formula, symmetry, theory, remark, result, experimental value
CdNa₂Si₂O₆, Pmn2₁, r²SCAN, -, energy above the ground-state hull 9 meV per atom; cohesive energy 5.16 eV/atom; mass per unit volume 3.80 g/cm3, -
Ba₂CdH₆P₄O₁₆, P2₁/c, r²SCAN, -, energy above the ground-state hull 0.0 meV per atom; cohesive energy 4.87 eV/atom; mass per unit volume 3.82 g/cm3, -
AgPdS₂O₈, P-1, r²SCAN, -, energy above the ground-state hull 18 meV per atom; cohesive energy 3.99 eV/atom; mass per unit volume 4.71 g/cm3, -
CrCl₃·6H₂O, R-3c, r2SCAN+U+rVV10, -, energy above the ground-state hull 0.0 meV per atom; mass per unit volume 1.89 g/cm3, density = 1.79 g/cm³ ([Cr(H2O)6]Cl3 isomer)
Li3CuHf2Se6, C2/m, r²SCAN, -, energy above the ground-state hull 59 meV per atom; cohesive energy 4.34 eV/atom; mass per unit volume 6.29 g/cm3; energy of formation including the spin-orbit interaction -1.300 eV/atom, -
In2CrCl2F2, P-1, r2SCAN+U+rVV10, -, energy above the ground-state hull 48 meV per atom; mass per unit volume 4.35 g/cm3, -
lead protactinium bromide (Pb₂PaBr₈), C2/m, r2SCAN+rVV10, -, energy above the ground-state hull 77 meV per atom; cohesive energy 3.53 eV/atom; mass per unit volume 5.47 g/cm3; energy of formation including the spin-orbit interaction -1.217 eV/atom, -
LiGaThCl6, P-31c, r2SCAN+rVV10, -, energy above the ground-state hull 96 meV per atom; cohesive energy 4.13 eV/atom; mass per unit volume 3.44 g/cm3; energy of formation including the spin-orbit interaction -2.031 eV/atom, -
lead manganese iodide (Pb₂MnI₆), P-31m, r2SCAN+U+rVV10, -, energy above the ground-state hull 13 meV per atom; mass per unit volume 5.67 g/cm3; energy of formation including the spin-orbit interaction -0.694 eV/atom, -
C₃₂H₁₆F₁₂N₆O₄S₈Zn, P-1, r2SCAN+rVV10, -, energy above the ground-state hull 341 meV per atom; cohesive energy 4.94 eV/atom; mass per unit volume 1.91 g/cm3, -
LaMnGaO5, Pbam, r2SCAN+U, -, energy above the ground-state hull 0.0 meV per atom; mass per unit volume 6.00 g/cm3, -
ReTl₂Br₄Cl₂, C2/m, r2SCAN+rVV10, -, energy above the ground-state hull 0.0 meV per atom; cohesive energy 3.23 eV/atom; mass per unit volume 6.40 g/cm3; energy of formation including the spin-orbit interaction -0.820 eV/atom, -
rubidium platinum antimonide (Rb₂PtSb₂), Cmcm, r2SCAN+rVV10, -, energy above the ground-state hull 0.0 meV per atom; cohesive energy 3.23 eV/atom; mass per unit volume 5.80 g/cm3; energy of formation including the spin-orbit interaction -0.537 eV/atom, -
silver mercury oxide (Ag₂HgO₄), I4₁/a, r²SCAN, -, energy above the ground-state hull 40 meV per atom; cohesive energy 2.68 eV/atom; mass per unit volume 8.89 g/cm3; energy of formation including the spin-orbit interaction -0.166 eV/atom, -
cesium americium oxide (Cs₂AmO₄), I4/mmm, r²SCAN, -, energy above the ground-state hull 0.0 meV per atom; cohesive energy 4.26 eV/atom; mass per unit volume 6.65 g/cm3; energy of formation including the spin-orbit interaction -2.228 eV/atom, -
C₁₄H₁₉NO₂, P2₁, r2SCAN+rVV10, -, energy above the ground-state hull 138 meV per atom; cohesive energy 4.71 eV/atom; mass per unit volume 1.35 g/cm3, -
Tl₂U₃O₁₄Te₂, P-1, r²SCAN, -, energy above the ground-state hull 0.0 meV per atom; cohesive energy 5.44 eV/atom; mass per unit volume 7.12 g/cm3; energy of formation including the spin-orbit interaction -2.342 eV/atom, -
sodium barium chloride (Na₅BaCl₇), Cmcm, r2SCAN+rVV10, -, energy above the ground-state hull 25 meV per atom; cohesive energy 3.64 eV/atom; mass per unit volume 2.70 g/cm3, -
dysprosium cadmium sulfide (Dy₂CdS₄), Fd-3m, r2SCAN+rVV10, 4f levels left out, energy above the ground-state hull 16 meV per atom; mass per unit volume 5.36 g/cm3, "density = 5.28 g/cm³ (spinel, X-ray density)"
barium calcium cobalt oxide (BaCaCoO₄), P2₁/m, r2SCAN+U, -, energy above the ground-state hull 99 meV per atom; mass per unit volume 4.48 g/cm3, -
USe2Br2, C2/m, r2SCAN+rVV10, -, energy above the ground-state hull 0.0 meV per atom; cohesive energy 4.19 eV/atom; mass per unit volume 5.99 g/cm3; energy of formation including the spin-orbit interaction -1.310 eV/atom, -
WCs₂I₂Cl₄, I4/mmm, r2SCAN+U+rVV10, -, energy above the ground-state hull 11 meV per atom; mass per unit volume 4.55 g/cm3, -
P2-CoNaO₂, -, r2SCAN+U, -, energy above the ground-state hull 13 meV per atom; mass per unit volume 5.06 g/cm3, -
ZrCeGe₂O₈, I-4m2, r²SCAN, -, energy above the ground-state hull 53 meV per atom; cohesive energy 6.08 eV/atom; mass per unit volume 5.52 g/cm3, -
RbAgB2Cl8, R-3, r2SCAN+rVV10, -, energy above the ground-state hull 8 meV per atom; cohesive energy 3.56 eV/atom; mass per unit volume 3.01 g/cm3, -
C₁₆H₁₂BrMnN₂O₃S, P-1, r2SCAN+rVV10, -, energy above the ground-state hull 277 meV per atom; cohesive energy 5.12 eV/atom; mass per unit volume 1.79 g/cm3, -
AgLaAsF, P4/nmm, r²SCAN, -, energy above the ground-state hull 15 meV per atom; cohesive energy 4.75 eV/atom; mass per unit volume 7.37 g/cm3, -
C₁₁H₁₆N₂O₃, P-1, r2SCAN+rVV10, -, energy above the ground-state hull 216 meV per atom; cohesive energy 4.60 eV/atom; mass per unit volume 1.45 g/cm3, -
C₃H₁₀NI, P2₁/m, r2SCAN+rVV10, -, energy above the ground-state hull 84 meV per atom; cohesive energy 3.76 eV/atom; mass per unit volume 2.07 g/cm3; energy of formation including the spin-orbit interaction -0.242 eV/atom, -
sodium nickel aluminum chloride (NaNiAl₃Cl₁₂), P2₁/c, r2SCAN+U+rVV10, -, energy above the ground-state hull 26 meV per atom; mass per unit volume 2.17 g/cm3, -
NdCsP₄O₁₂, P2₁, r²SCAN, 4f levels left out, energy above the ground-state hull 7 meV per atom; mass per unit volume 3.42 g/cm3, -
Li₄CaB₂O₆, Pnnm, r²SCAN, -, energy above the ground-state hull 0.0 meV per atom; cohesive energy 5.54 eV/atom; mass per unit volume 2.40 g/cm3, -